Formula & Space group & System & Method & Remark & Result \\
\hline
In$_2$STe$_2$ & P2/m & - & HSE06+D3(BJ) & - & calculated band gap 0.00 eV \\
CuTeCl$_6$ & C2 & - & r2SCAN+rVV10 & - & energy of formation -0.74 eV/atom \\
niobium oxytrifluoride & Cmcm & S substituting for F, Wyckoff position 8g (0.22, 0.29, 0.25) & r2SCAN+rVV10 with HSE06 band edges & further charges may be stable & transition level above valence band (+3/+2) 3.03 eV; transition level below conduction band (+3/+2) 1.01 eV; transition level above valence band (+2/0) 3.12 eV; transition level below conduction band (+2/0) 0.92 eV; transition level above valence band (0/-1) 3.19 eV; transition level below conduction band (0/-1) 0.86 eV \\
Zr11VO24 & P1 & - & r2SCAN+U & - & other spins edge below the valence band top 1.08 eV; other spins edge above the conduction band bottom 0.73 eV \\
C$_{10}$H$_{10}$AgF$_6$N$_4$PS & P2$_1$2$_1$2 & - & r2SCAN+rVV10 & - & electrons per atom (filled shells, F 2p) 5.6; band centre from the valence band top (filled shells, F 2p) -5.17 eV \\
CuAs2 & P21/c & (100) surface, ending in Cu over As & r2SCAN & - & outer atoms move out from slab middle (Cu) -0.34 Å \\
Sr2Ni4GeP3 & P-4m2 & - & r2SCAN & - & states at the Fermi level per eV per atom of its element (Sr 4d) 0.35; states at the Fermi level per eV per atom of its element (Ni 3d) 0.73; states at the Fermi level per eV per atom of its element (Ge 4s) 0.10; states at the Fermi level per eV per atom of its element (Ge 4p) 0.29; states at the Fermi level per eV per atom of its element (P 3p) 0.43 \\
Y5Sc3O4 & C2 & - & PBEsol & - & energy of formation -1.98 eV/atom \\